Simulation summary

As1 Ba1 Mg1 P1 Sr1 [No. 36] by r2SCAN+rVV10 -> centroid of the Ba-projected phonon DOS 82 cm-1, centroid of the Sr-projected phonon DOS 119 cm-1, centroid of the Mg-projected phonon DOS 232 cm-1, centroid of the As-projected phonon DOS 135 cm-1, centroid of the P-projected phonon DOS 217 cm-1
Fr3Sb2Cl9 [P-3m1] by r2SCAN+rVV10 -> electric field gradient (EFG) Vzz at antimony nuclei -5.74 ×10²¹ V/m², asymmetry parameter of the electric field gradient at Sb 0.00, abs(CQ) for Sb 75.3 MHz, frequency of the uppermost Sb NQR line 22.6 MHz
As1 K1 Li2 [No. 59] by r2SCAN -> elastic stiffness constant C11 76.3 GPa, elastic stiffness constant C12 10.5 GPa, elastic stiffness constant C13 1.9 GPa, elastic stiffness constant C22 30.8 GPa, elastic stiffness constant C23 19.9 GPa, elastic stiffness constant C33 30.8 GPa
Ba3 Mn1 S5 [No. 140], evaluated at temperature T = 300 K by r2SCAN+rVV10 -> frequency ω at which the normalized cumulative κL of 100 nm grains reaches 50% 39 cm-1, frequency ω at which the normalized cumulative κL of 100 nm grains reaches 90% 133 cm-1